Crystal & Space group & Functional & Result \\
\hline
Pd$_8$Ga & I4/mmm, No. 139 & r2SCAN meta-GGA & nearest neighbours (Pd–Ga) 2.59 Å; nearest neighbours (Pd–Pd) 2.68 Å \\
C10H9ClN4OS & P-1 & r2SCAN+rVV10 & nearest neighbours (H–N) 1.02 Å; nearest neighbours (C–H) 1.08 Å; nearest neighbours (C–O) 1.23 Å; nearest neighbours (C–N) 1.30 Å; nearest neighbours (C–C) 1.39 Å; nearest neighbours (C–S) 1.66 Å \\
Na5LaMo4O16 & I41/a & r2SCAN meta-GGA & nearest neighbours (Mo–O) 1.75 Å; nearest neighbours (Na–O) 2.29 Å; nearest neighbours (La–O) 2.49 Å \\
La$_2$ZnSnSe$_5$ & Cmc2$_1$, No. 36 & r2SCAN+rVV10 & nearest neighbours (Zn–Se) 2.43 Å; nearest neighbours (Sn–Se) 2.88 Å; nearest neighbours (La–Se) 3.05 Å \\